Calculated properties

compound; symmetry; functional; electron mean free path at room temperature [nm]
LaNi2Rh2Si; Cmmm; phonons alone in PBEsol, at 300 K; 6.0